According to r2SCAN, SrRu2Ga5 (space group Immm) has an electrons per atom (filled shells, Ru 4d) of 7.6, a band centre from the Fermi level (filled shells, Ru 4d) of -2.18 eV, an electrons per atom (filled shells, Ga 4s) of 1.1, a band centre from the Fermi level (filled shells, Ga 4s) of -6.40 eV, an electrons per atom (filled shells, Ga 4p) of 2.0 and a band centre from the Fermi level (filled shells, Ga 4p) of -3.27 eV.